Calculated properties

With PET-OMAD-S+D3(BJ) (machine-learned potential), we obtain for InTe [P63/mmc] a unit cell volume (8 atoms) of 263.2 Å³.